SiH2Se (P21/c, monoclinic) by r²SCAN+D4 -> lattice energy U_L 79.5 kJ mol⁻¹
C3H4O2Se (P-1, triclinic) by r²SCAN+rVV10 -> lattice energy U_L 72.5 kJ mol⁻¹